Computed values

| crystal | space group | case | theory | remark | result |
|---|---|---|---|---|---|
| anti-Ruddlesden-Popper Ca4Sb2O | I4/mmm, no. 139 | N substituting for O | HSE06 | - | transition level above valence band (0/-1) 0.01 eV; transition level below conduction band (0/-1) 1.53 eV |
| Y4N2S3 | Pnnm | Mg on Y's site, site 4g at 0.21 0.44 0 | r2SCAN with HSE06 band edges | further charges may be stable | transition level above valence band (+2/+1) 0.97 eV; transition level below conduction band (+2/+1) 1.16 eV; transition level above valence band (+1/-1) 0.97 eV; transition level below conduction band (+1/-1) 1.16 eV |